Simulation summary

DFT (r2SCAN) gives Pt3Al (space group P4/mbm) a magnetic moment per atom of 0.00 μB/atom. B3LYP gives tetragonal Cr5B3 (space group I4/mcm) a magnetic moment per atom of 0.37 μB/atom. DFT (r2SCAN) gives K2Zn6O7 (space group Pnnm) a magnetic moment per atom of 0.00 μB/atom. r²SCAN+U gives trigonal ZnNi2ZrO5 (space group P3) a magnetic moment per atom of 0.00 μB/atom. r²SCAN+rVV10 predicts that tetragonal Na2BaSnTe4 (space group I-42m) has a magnetic moment per atom of 0.00 μB/atom. WC predicts that Ba3SrFe2Se9 (space group P3m1) (remark: not the ground state) has a magnetic moment per atom of 0.00 μB/atom. DFT (r2SCAN) predicts that orthorhombic Ti2ZnGa3 (space group Cmmm) has a magnetic moment per atom of 0.00 μB/atom. DFT (r2SCAN) predicts that C5A3 (Ca5Al6O14) has a magnetic moment per atom of 0.00 μB/atom.